DFT results

Compound; Space group; Theory; Result
lanthanum cobalt platinum germanide (La2CoPt3Ge4); P-4m2, no. 115; r2SCAN; sizes of spin moments (with spin-orbit coupling, Co) 1.62 μB
Na3Y3US8; R-3m; r2SCAN; sizes of spin moments (with spin-orbit coupling, U) 1.77 μB
AgPu(SO4)2; C2/m; r2SCAN; "sizes of spin moments (with spin-orbit coupling, Pu) 4.36 μB; net spin moment (with spin-orbit coupling) 4.87 μB per formula unit"
lithium thallium molybdenum bromide (LiTlMoBr6); P-3, no. 147; r²SCAN+U+rVV10; sizes of spin moments (with spin-orbit coupling, Mo) 2.23 μB
barium americium molybdenum oxide (Ba2AmMoO6); C2/m, no. 12; r²SCAN+U; "sizes of spin moments (with spin-orbit coupling, Am) 4.86 μB; sizes of spin moments (with spin-orbit coupling, Mo) 0.73 μB"
ytterbium plutonium oxide (YbPuO4); R-3m, no. 166; r2SCAN; "sizes of spin moments (with spin-orbit coupling, Yb) 0.84 μB; sizes of spin moments (with spin-orbit coupling, Pu) 2.70 μB; net spin moment (with spin-orbit coupling) 1.98 μB per formula unit"
manganese gold iodide (MnAu2I4); I-42m, no. 121; r²SCAN+U+rVV10; sizes of spin moments (with spin-orbit coupling, Mn) 4.51 μB
Fe2NiIr3 intermetallic; Cmmm, no. 65; r2SCAN; sizes of spin moments (with spin-orbit coupling, Ni) 0.85 μB